Computed values

When Ca<sub>2</sub>PdSi (P2<sub>1</sub>/m, monoclinic) is calculated with r²SCAN, the ratio of absorption cross-section to particle volume for a small sphere suspended in water at wavelengths of 400 to 700 nm is 24 μm²/μm³ and the ratio of absorption cross-section to particle volume for a small sphere suspended in water at wavelengths of 700 to 1350 nm is 4.7 μm²/μm³.

We ran r2SCAN+rVV10 on AlFrTe<sub>2</sub> (C2/c, monoclinic) and found that its E<sub>form</sub> is -1.0 eV/atom.

When BiSnZr<sub>6</sub> (Pm-3, cubic) is calculated with r²SCAN, the free-carrier plasma frequency is 3.53 eV, the rms Fermi velocity ⟨v_F²⟩^(1/2) is 2.90 ×10⁵ m/s, the ρ<sub>0λ</sub> product is 12.3 ×10⁻¹⁶ Ω m² and the current spin polarisation P is 0.0 %.

When C<sub>6</sub>H<sub>12</sub>N<sub>4</sub>O<sub>8</sub>Si (P-1, triclinic) is calculated with HSE06+D3(BJ), the calculated minimum direct band gap is 4.806 eV.

We ran r2SCAN+rVV10 on H<sub>4</sub>NNaS (R-3m, rhombohedral) and found that its N quadrupolar coupling constant C<sub>Q</sub> (absolute value) is 0.430 MHz, its highest nuclear quadrupole resonance frequency of nitrogen is 0.323 MHz, its EFG tensor eigenvalue V<sub>zz</sub> for S is 0.45 ×10²¹ V/m², its η<sub>Q</sub>(S) is 0.00, its S quadrupolar coupling constant C<sub>Q</sub> (absolute value) is 0.754 MHz and its highest nuclear quadrupole resonance frequency of sulfur is 0.377 MHz.

When TiPS (Immm) is calculated with r²SCAN, the ε<sub>2</sub>^inter(3 eV) is 21 and the ε<sub>2</sub>^inter(5 eV) is 12.

When a-Ta<sub>0.54</sub>Ge<sub>0.26</sub>Ti<sub>0.2</sub>O<sub>2.27</sub> is calculated with r2SCAN+rVV10 (remark: a learned potential made the glass; this method failed its lab check; its conductivities tend to be low), the harmonic (Allen-Feldman) thermal conductivity at 100 K is 0.364 W m-1 K-1, the harmonic (Allen-Feldman) thermal conductivity at 150 K is 0.491 W m-1 K-1, the harmonic (Allen-Feldman) thermal conductivity at 200 K is 0.582 W m-1 K-1, the harmonic (Allen-Feldman) thermal conductivity at 250 K is 0.650 W m-1 K-1, the harmonic (Allen-Feldman) thermal conductivity at 400 K is 0.770 W m-1 K-1 and the harmonic (Allen-Feldman) thermal conductivity at 500 K is 0.811 W m-1 K-1.

We ran MACE-MPA-0 (machine-learned potential) on Co<sub>2</sub>GeZn<sub>2</sub> (P-3m1, trigonal) (under uniaxial strain of -2.4% in the [11-20] direction) and found that its lowest optical phonon frequency at Γ (imaginary shown as negative) is 115.8 cm^-1.